DFT results

r2SCAN+U predicts that MnP2O7 (space group P6_3/m, hexagonal) (remark: the magnetic order is undecided) has a net magnetic moment per formula unit of 3.0 μB.
r2SCAN meta-GGA gives SrAl2Si3S10 (space group P4/mcc, tetragonal) a net moment per formula unit of 0.00 μB.
PW91 gives ErTlSe2 (space group R-3m) (remark: other calculations of this phase find no net moment) a net magnetic moment of 2.82 μB per formula unit.
r2SCAN meta-GGA predicts that UAu2Al2 (space group C2/m) has a net moment of 2.92 μB/formula unit.
LDA (VWN) gives MoAg4 (space group I4/m, tetragonal) (remark: another spin order may be lower) a net magnetic moment per formula unit of 2.23 μB.
r2SCAN+rVV10 gives Cd(OH)2·4H2O (space group P1, triclinic) a net moment per formula unit of 0.00 μB.
r2SCAN meta-GGA gives NaLi4CuN2 (space group P6/mmm, hexagonal) a net magnetic moment of 0.00 μB/formula unit.
revTPSS gives MnTe (space group P63/mmc) a total magnetic moment of 0.00 μB/formula unit.
r2SCAN meta-GGA predicts that Hf9W4B (space group P63/mmc) has a magnetic moment of 0.00 μB per formula unit.
r2SCAN meta-GGA predicts that Ag5(PO4)Se (space group P4/nmm, tetragonal) has a magnetic moment of 0.00 μB per formula unit.
DFT (PBEsol) predicts that Mn2FePd9 (space group P4/mmm, tetragonal) (remark: another spin order may be lower) has a magnetic moment of 13.41 μB per formula unit.
r2SCAN+rVV10 predicts that LiBiSe2 (space group P3m1) has a total spin moment of 0.00 μB per formula unit.
r2SCAN+rVV10 predicts that CoAgCuAl (space group I-4m2, tetragonal) has a total magnetic moment per formula unit of 0.00 μB.
r2SCAN meta-GGA predicts that CsK3LaBi3S8 (space group R32, rhombohedral) has a net moment of 0.00 μB/formula unit.
r2SCAN+rVV10 predicts that SiP4SeCl2 (space group P-1, triclinic) has a net magnetic moment per formula unit of 0.00 μB.
r2SCAN meta-GGA predicts that Hf2ZrCrC4 (space group C2/m, monoclinic) (remark: another spin order may be lower) has a total magnetic moment per formula unit of 1.93 μB.
r2SCAN meta-GGA gives Pb2ScOsO6 (space group R3, rhombohedral) a net moment of 0.00 μB/formula unit.
DFT (PBEsol) predicts that Pu2Zn3Pd (space group R-3m) (remark: not the ground state) has a total spin moment per formula unit of 11.19 μB.
r2SCAN meta-GGA predicts that BaPtAs (space group P6_3/mmc, hexagonal) has a magnetic moment per formula unit of 0.00 μB.
r2SCAN meta-GGA predicts that LaNiO4 (space group P-1) (remark: other calculations of this phase find no net moment) has a total spin moment per formula unit of 1.00 μB.
r2SCAN meta-GGA gives GdAgGe28Te6Se24 (space group Pm, monoclinic) (remark: the magnetic order is undecided) a net moment of 7.00 μB per formula unit.
r2SCAN+U predicts that Ba2CoGe2O7 (space group P-42_1m, tetragonal) has a total spin moment per formula unit of 0.00 μB.
r2SCAN meta-GGA gives BeCN2 (space group P4_2/mmc, tetragonal) a magnetic moment of 0.00 μB per formula unit.
r2SCAN+rVV10 predicts that AgNbSiS4 (space group Pm, monoclinic) has a total magnetic moment per formula unit of 0.00 μB.